First-principles data

According to DFT-PBE, rock salt EuO has a net magnetization of 3.48 μB/atom. When it is measured, the saturation moment per atom is 3.4 μB (ground state).
At the hybrid DFT (HSE06) level, Si on the Cu site (Si_Cu) in monoclinic Cu2SiSe3 (Cc) (4a (0.01, 0.25, 0.5)) (remark: further charges may be stable) shows a (3+/1+) transition level above the valence band of 0.17 eV, a (3+/1+) transition level below the conduction band of 1.23 eV, a (1+/1−) transition level above the valence band of 0.84 eV and a (1+/1−) transition level below the conduction band of 0.56 eV.
According to vdW-DF-C09, tetragonal Hf2Ti2IrCu (P4/mmm) (-1.2% isotropic strain within the (001) plane) has a calculated band gap Eg of 0.00 eV.
At the DFT (r2SCAN) level, monoclinic BiRuO4 (Pc) shows a phonon contribution to the Helmholtz free energy (T = 50 K) of 59 meV/atom, a phonon contribution to the Helmholtz free energy (T = 100 K) of 57 meV/atom, a phonon contribution to the Helmholtz free energy (T = 200 K) of 46 meV/atom, a phonon contribution to the Helmholtz free energy (T = 298 K) of 26 meV/atom, a phonon contribution to the Helmholtz free energy (T = 600 K) of -70 meV/atom and a phonon contribution to the Helmholtz free energy (T = 1000 K) of -254 meV/atom.
At the DFT (r2SCAN) level, orthorhombic Nb3Ag (Cmmm) shows a Fermi-level density of states of 0.67 per eV per atom.
At the DFT (r2SCAN) level, trigonal Cs3LaU2O9 (P-3m1) shows an energy separation ΔE to the next valence band of 0.00 eV.
At the DFT (r2SCAN) level, tetragonal Sc2CuGa2 (P4/mbm) shows an absorption cross section per particle volume (C_abs/V) for a small sphere immersed in water, 400 to 700 nm of 18 μm²/μm³ and an absorption cross section per particle volume (C_abs/V) for a small sphere immersed in water, 700 to 1350 nm of 6.2 μm²/μm³.
According to DFT (r2SCAN), cubic MgTiCoNi (F-43m) has a maximum spin moment within an atomic sphere of 1.38 Bohr magnetons.
According to r2SCAN+rVV10, a film of orthorhombic SnS (100) on tetragonal SnO2 (110) (remark: this method missed its lab check) has a conduction band step from the substrate to the film of 1.14 eV.
According to r2SCAN+SOC, tetragonal ordered BeSn0.5Si0.5As2 (I-4) (remark: The undoped crystal's own electrons and holes change the coefficient by 10 μV/K or more up to 10¹⁸ per cm³ at 900 K, and the second set's often at heavier doping and lower temperature too. Those values hang on the gap, and on giving electrons and holes the same relaxation time. r2SCAN usually makes a gap too narrow. HSE06 gives these bands a gap of 1.20 eV) has a σa/τ (undoped, 600 K) of 0.00076 ×10¹⁸ per Ω m s, a σa/τ (undoped, 900 K) of 0.026 ×10¹⁸ per Ω m s, an intrinsic electrical conductivity in the c direction divided by the relaxation time at 600 K of 0.00043 ×10¹⁸ per Ω m s and an intrinsic electrical conductivity in the c direction divided by the relaxation time at 900 K of 0.015 ×10¹⁸ per Ω m s.
At the DFT (r2SCAN) level, Heusler ScNi2Sn (Fm-3m) shows a maximum phonon frequency of 258 cm^-1, an average phonon frequency of 155 cm^-1, a first-moment Debye temperature of 297 K, a max. phononic bandgap width of 53 cm^-1, a zero-point energy (ZPE) of 28.8 meV/atom and a specific heat cv at 298 K of 0.337 kJ/(kg K).
At the r2SCAN+U level, BaMoSbO6 (P312) shows an effective mass of electrons in the (001) plane of 7.7 m_0 and a me*[001] of 22 m_0.
According to DFT (r2SCAN), tetragonal LaAg6Si2 (P4/mmm) has an atomic volume of 18.7 Å^3/atom.
According to r2SCAN+rVV10, F-43m InAs(110) on F-43m ZnTe(110) (remark: this method missed its lab check) has a conduction band step from the substrate to the film of -1.54 eV.
At the DFT (r2SCAN) level, the (001) surface of tetragonal PdNi4Cu4 (I4/mmm) (t_film = 3.5 Å) shows a mean nearest-neighbour (NN) spacing of 2.402 Å, a film thickness measured between the outermost atomic centers of 2.042 Å and a shortest nearest-neighbor distance of 2.322 Å.
According to DFT (r2SCAN), triclinic Bi3NbO7 (P-1) has an atomic volume of 14.9 Å^3/atom.